Q: What does r²SCAN+rVV10 give for LaYSe3 (Cmcm)?
A: The unit cell volume (20 atoms) is 547.8 Å³.

Task: estimate the MS-B86bl result for A15 Fe (Pm-3n).
Answer: unit cell volume (8 atoms) 94.33 Å³